Computed values

| Crystal | Space group | System | Functional | Remark | S (300 K, doping 1e+18 cm⁻³) [uV/K] | S (300 K, doping 1e+19 cm⁻³) [uV/K] | S (300 K, doping 1e+20 cm⁻³) [uV/K] | S (300 K, doping 1e+21 cm⁻³) [uV/K] |
|---|---|---|---|---|---|---|---|---|
| BiLaO3 | Pnma, orthorhombic | electrons in the conduction band | r2SCAN with spin–orbit coupling | - | -677 | -479 | -286 | -123 |
| Al2As2CaO7 | R32, rhombohedral | electrons in the conduction band | r2SCAN with spin–orbit coupling | - | -647 | -449 | -251 | -68 |
| O5TeW | Cc, monoclinic | free holes | r2SCAN with spin–orbit coupling | - | 577 | 381 | 206 | 86 |
| C3La2Ni5 | P4/mbm, tetragonal | electrons in the conduction band | r2SCAN with spin–orbit coupling | The undoped crystal's own electrons and holes change the coefficient by 10 μV/K or more up to 10²¹ per cm³ at 300 K, up to 10²¹ at 600 K and up to 10²¹ at 900 K, and the second set's often at heavier doping and lower temperature too. Those values, of which some even have their sign reversed, hang on the overlap, and on giving electrons and holes the same relaxation time. r2SCAN can close a real gap | 45 | 44 | 37 | -45 |
| La2ScRhO6 | P21/c | electrons | r2SCAN with spin–orbit coupling | - | -640 | -444 | -262 | -107 |
| AlGaS3 | Cc, monoclinic | electrons in the conduction band | r2SCAN with spin–orbit coupling | - | -403 | -226 | -152 | -88 |
| CaO9Ti4 | P4/n, tetragonal | electrons in the conduction band | r2SCAN with spin–orbit coupling | - | -620 | -422 | -227 | -55 |
| Ga2O5Ti | P2_1, monoclinic | electrons in the conduction band | HSE06 with spin–orbit coupling | - | -599 | -401 | -211 | -62 |